First-principles data

[r²SCAN+rVV10] Au1 Ga1 O2 in R-3m: cell volume (hexagonal axes, 12 atoms) = 142.7 Å³